Simulation summary

Q: What does r²SCAN give for orthorhombic NiCuAl3 (space group Cmcm, no. 63)?
A: The atomic volume is 14.0 Å^3/atom.

Q: What does r²SCAN give for tetragonal Y2Ti2Ge2C (space group I4/mmm, no. 139)?
A: The interband contribution to ε_2 at 0.5 eV is 23, the interband contribution to ε_2 at 0.75 eV is 19, the interband contribution to ε_2 at 1 eV is 20, the interband contribution to ε_2 at 1.25 eV is 23, the interband contribution to ε_2 at 1.5 eV is 21 and the interband contribution to ε_2 at 2 eV is 20.

Task: estimate the r²SCAN result for hexagonal Hf6AuAl2 (space group P-62m, no. 189).
Answer: colour parameter L* 79, CIELAB a* (+ red, − green) -1, b* value -1 and metric chroma C*_ab 2

Q: What does HSE give for orthorhombic BaPb2Te2Se (space group Immm, no. 71)?
A: The calculated E_g (direct) is 1.857 eV.

Q: What does GGA-PBEsol give for tetragonal BeHg2ZnTe4 (space group P-4m2, no. 115)?
A: The lowest optical phonon frequency at Γ (imaginary shown as negative) is 25.39 cm^-1.

Q: What does WC give for Pt2Ni (space group Immm) (spins ferromagnetic)?
A: The net magnetization is 0.45 μ_B/atom.

Q: What does r²SCAN give for monoclinic K5TeO6 (space group C2/m, no. 12)?
A: The Curie point temperature is 36 K, the MFA critical temperature T_c is 122 K, the Θ_CW is 122 K and the magnon bandwidth is 571 meV.

Task: estimate the r²SCAN result for WMoB2 (space group Amm2).
Answer: colour parameter L* 81, CIELAB a* (+ red, − green) 4, b* value 4 and metric chroma C*_ab 5

Task: estimate the r²SCAN result for tetragonal CsAg2AsO4 (space group I-42m, no. 121).
Answer: average QTAIM charge of Cs 0.84 e, average QTAIM charge of Ag 0.65 e, average QTAIM charge of As 2.75 e and average QTAIM charge of O -1.23 e

Task: estimate the r²SCAN result for AlB2-type CrB2 (space group P6/mmm) (-1.5% biaxial strain in the (0001) plane).
Answer: net magnetization 0.67 μ_B/atom

Q: What does r²SCAN with HSE06 band edges give for In vacancy in ScIn(BO3)2 (space group R-3) (in the growth that favours it most) (remark: further charges may be stable)?
A: The formation energy at the VBM for charge state +1 is 6.76 eV, the formation energy at the VBM for charge state 0 is 7.85 eV, the formation energy at the VBM for charge state -1 is 9.41 eV, the formation energy at the VBM for charge state -2 is 9.63 eV and the formation energy at the VBM for charge state -3 is 11.86 eV.

Q: What does HSE give for triclinic C16H13BrN2O4S (space group P-1, no. 2)?
A: The calculated E_g (direct) is 2.93 eV and the calculated band gap in the presence of spin-orbit coupling is 2.88 eV.